Q: What does r²SCAN give for Zr2Rh2Ga3 (C2/m, #12)?
A: The maximum ρλ over the transport axes is 31.1 ×10⁻¹⁶ Ω m².

Task: estimate the r2SCAN+U result for CuCoIrO6 (P-1, #2).
Answer: maximum ρλ over the transport axes 121 ×10⁻¹⁶ Ω m²

Task: estimate the r2SCAN+rVV10 result for Ag2Pd3Te8 (C2/m, #12).
Answer: maximum ρλ over the transport axes 39.3 ×10⁻¹⁶ Ω m²

Q: What does r²SCAN give for Ti6CuAl (P-6m2, #187)?
A: The maximum ρλ over the transport axes is 39.2 ×10⁻¹⁶ Ω m².

Q: What does r2SCAN+rVV10 give for NbNiSe5 (Cmcm)?
A: The maximum ρλ over the transport axes is 320 ×10⁻¹⁶ Ω m².

Q: What does r²SCAN give for MgAgGa3 (P21/m)?
A: The maximum ρλ over the transport axes is 16.3 ×10⁻¹⁶ Ω m².

Q: What does r²SCAN give for VMo2B2 (Cmmm, #65)?
A: The maximum ρλ over the transport axes is 14.3 ×10⁻¹⁶ Ω m².

Task: estimate the r²SCAN result for SrAg3Zn2 (Cmcm, #63).
Answer: maximum ρλ over the transport axes 27.3 ×10⁻¹⁶ Ω m²